{"compound": "LiV3Cl8", "space_group": "R-3m", "method": "r²SCAN+U+rVV10", "volume magnetization μ0M [T]": 0.36, "spin polarisation at the Fermi level [%]": 100}
{"compound": "W2Ga", "space_group": "#140", "method": "TM", "electronic density of states near the Fermi level (within about 0.2 eV) [states/eV per atom]": 0.629}
{"compound": "C4H6N4", "space_group": "C2/c", "method": "r²SCAN+rVV10", "convex hull distance ΔE_hull [meV/atom]": 179, "crystal binding energy relative to isolated atoms [eV atom⁻¹]": 4.62, "ρ_calc [g/cm³]": 1.55}
{"compound": "Sr2IrCuN", "space_group": "P4/mmm", "method": "r²SCAN", "Fermi-level density of states g(EF) in the presence of SOC [per eV per atom]": 0.39}
{"compound": "Ba2MgIr4Ge4", "space_group": "Cmcm", "method": "r²SCAN", "remark": "metallic, and in good metals electrons carry most of the heat", "ratio of bulk to shear moduli (K/G)": 2.28, "longitudinal speed of sound [km s⁻¹]": 4.28, "vt [km s⁻¹]": 2.25, "mean acoustic wave velocity [km s⁻¹]": 2.52, "Debye temp. [K]": 272, "κL,min [W m⁻¹ K⁻¹]": 0.64}
{"compound": "Li6TaBiO8", "space_group": "#42", "system": "-3% strain applied along the [010] axis", "method": "G0W0+BSE", "lowest direct exciton binding energy [eV]": 1.349, "EX (lowest bright state) [eV]": 3.432, "real part of the complex refractive index at 589 nm with excitonic effects": 1.987}
{"compound": "Mg2O(CN2)", "space_group": "#12", "method": "r²SCAN+rVV10", "energy relative to competing phases [meV/atom]": 35, "crystal binding energy relative to isolated atoms [eV atom⁻¹]": 5.47}
{"compound": "(021) ordered In0.125Al0.875N surface", "space_group": "#8", "system": "Al4N3-terminated, with N beneath, from the bulk band edges", "method": "HSE06", "valence band maximum below the vacuum level [eV]": 6.70}
{"compound": "TiPdAu4", "space_group": "P21/m", "method": "r²SCAN", "E_form [eV atom⁻¹]": -0.25}
{"compound": "NaB2NbO6", "space_group": "R-3", "method": "MACE-MPA-0 (machine-learned potential)", "atomic volume [Å³/atom]": 11.7}
{"compound": "Zr3Co8Ir", "space_group": "R3m", "method": "r²SCAN", "Zr 4d projected DOS at the Fermi level (states/eV per Zr atom)": 0.58, "Co 3d projected DOS at the Fermi level (states/eV per Co atom)": 0.68, "Ir 5d projected DOS at the Fermi level (states/eV per Ir atom)": 0.45}
{"compound": "TiNiGe", "space_group": "#62", "method": "r²SCAN", "Ti 3d projected DOS at the Fermi level (states/eV per Ti atom)": 0.22, "Ni 3d projected DOS at the Fermi level (states/eV per Ni atom)": 0.095, "Ge 4s projected DOS at the Fermi level (states/eV per Ge atom)": 0.001, "Ge 4p projected DOS at the Fermi level (states/eV per Ge atom)": 0.025}
{"compound": "KLiInCl5", "space_group": "#15", "method": "r²SCAN+rVV10", "convex hull distance ΔE_hull [meV/atom]": 24, "crystal binding energy relative to isolated atoms [eV atom⁻¹]": 3.30, "ρ_calc [g/cm³]": 2.69}
{"compound": "La3PuS4", "space_group": "C2/m", "method": "r²SCAN", "Fermi-level density of states g(EF) in the presence of SOC [per eV per atom]": 0.58}
{"compound": "Sc2RuC2", "space_group": "#127", "method": "r²SCAN", "elastic stiffness constant C11 [GPa]": 429, "elastic stiffness constant C12 [GPa]": 97.7, "elastic stiffness constant C13 [GPa]": 114, "elastic stiffness constant C33 [GPa]": 398, "elastic stiffness constant C44 [GPa]": 139, "elastic stiffness constant C66 [GPa]": 159}
{"compound": "NbZn3 contact to Si(111)", "method": "r²SCAN with HSE06 band edges", "remark": "this method failed its lab check", "n-SBH [eV]": 0.46, "p-SBH [eV]": 0.66}
{"compound": "Ba2NCl", "space_group": "R3m", "method": "r²SCAN+rVV10", "electron effective mass for density of states calculations [m₀]": 1.6, "effective density of states in the conduction band at 300 K [per cm³]": 4.9e+19, "energy of the next conduction band above the lowest one [eV]": 1.94, "effective mass of holes [m₀]": 7.0, "valence band DOS mass [m₀]": 20, "effective DOS Nv (T = 300 K) [per cm³]": 2.2e+21}
{"compound": "Rb8Ru3O8", "space_group": "#12", "method": "r²SCAN+rVV10", "⟨V_Bader⟩(Rb) [Å3]": 27.3, "⟨V_Bader⟩(Ru) [Å3]": 28.4, "⟨V_Bader⟩(O) [Å3]": 17.8}
{"compound": "K3Na3Sb2AsH3", "space_group": "R3", "method": "HSE06", "remark": "doubtful: it includes the strain energy of another functional's geometry", "enthalpy of mixing ΔH_mix from the P3m1 end members KNaSbH and KNaAsH [meV/atom]": 2.224}
{"compound": "Sc3Ag3Ge2Si", "space_group": "#189", "method": "r²SCAN", "plasma frequency [eV]": 1.33, "RMS Fermi velocity [×10⁵ m/s]": 2.92, "electrical resistivity times electron MFP [×10⁻¹⁶ Ω m²]": 90.7, "lowest Drude plasma frequency [eV]": 0.94, "maximum plasma frequency [eV]": 1.88, "resistivity scaling figure of merit ρλ for the best axis [×10⁻¹⁶ Ω m²]": 48.2}
{"compound": "Sc3RhCo2", "space_group": "I4/mmm", "system": "I4/mmm order with 56% unlike pairs", "method": "r²SCAN", "remark": "doubtful: the cells may be in different spin or electronic states, so their differences needn't come from the stated change", "electronic density of states near the Fermi level (within about 0.4 eV) [states/eV per atom]": 0.396}
{"compound": "double perovskite Sr2YSbO6", "method": "r²SCAN", "K0 [GPa]": 145}
{"compound": "Li2MgTiO4", "space_group": "Pmn21", "method": "r²SCAN, of the electrons alone, at long wavelengths", "birefringence magnitude": 0.061, "refraction index": 1.762}
{"compound": "amorphous aluminum yttrium oxide (Al0.6Y0.4O1.5)", "method": "r²SCAN+rVV10", "remark": "a learned potential made the glass; this method failed its lab check; its conductivities tend to be low", "thermal conductivity at 600 K from Allen-Feldman theory [W m⁻¹ K⁻¹]": 1.19}